Simulation summary

| compound | symmetry | case | functional | remark | result | experimental value |
|---|---|---|---|---|---|---|
| VFeO₃ | C2 | - | r2SCAN+U | - | calculated VBM–CBM gap 1.00 eV | - |
| zincite (ZnO) | - | - | PBEsol, harmonic, on the crystal relaxed again in that | - | frequency of the highest optical mode at Γ with LO–TO splitting 537 cm⁻¹ | zone-centre LO phonon 17.4 THz |
| Zn₂Pd₅As | Pbam | - | DFT-r2SCAN | - | number of electrons in occupied 4p states per As atom 3.5; barycentre of the filled part of the As 4p band referenced to the Fermi energy -5.03 eV | - |
| AlGa₅P₄As₂ | P3m1 | - | DFT-r2SCAN | - | lowest q = 0 optical phonon frequency ν_opt (minus sign if imaginary) 44.97 cm⁻¹ | - |
| Ir₃Cr(211) surface | Pm-3m | - | DFT-r2SCAN | - | specific surface energy 3.07 J/m^2 | - |
| Al₂Cu₂SeS₃(20-1) surface | C2 | top layer S, then Al and, on the other side, top layer Cu, then S | DFT-r2SCAN | - | average surface energy 0.58 J/m^2; half the trace of the mean surface stress tensor (tensile positive) -0.2 N/m | - |
| film of AgMg(110) on Sc₂O₃(110) | - | - | r2SCAN+rVV10 | - | interfacial separation 2.13 angstrom | - |
| RhLiK₃O₄ | C2/c | - | r2SCAN shifted to the HSE06 gap | - | long-wavelength refractive index 1.96; high-frequency dielectric constant 3.83; n at 589 nm 2.09; zero-frequency electronic birefringence Δn(0) 0.249; birefringence at a wavelength of 589 nm 0.339; Abbe number Vd 7.6 | - |
| PtPd₂Sr₂ | Immm | - | DFT-r2SCAN | metallic, and in good metals electrons carry most of the heat | ratio of bulk to shear moduli (K/G) 2.65; longitudinal speed of sound 3.68 km s⁻¹; S-wave velocity VS 1.84 km s⁻¹; mean sound velocity vm 2.07 km s⁻¹; Debye characteristic temperature 216 K; minimum lattice thermal conductivity 0.50 W m⁻¹ K⁻¹ | - |
| ZnCuSrF₆ | C2 | - | DFT-r2SCAN | - | effective mass of electrons at an angle of 17° to the crystallographic a axis 18 m_e; electron effective mass along b 37 m_e | - |
| La₂Si₂O₇(011) (P2₁/c)/LaAlO₃(10-14) (R-3c) interface | - | - | r2SCAN+rVV10 | - | ideal work of separation (W_sep) 0.919 J/m^2; minimum interfacial distance 2.31 angstrom; interface dipole -1.77 eV | - |
| Mn₂P₃O₁₀ | P-1 | - | r2SCAN+U | - | net spin moment 0.60 Bohr magnetons per atom | - |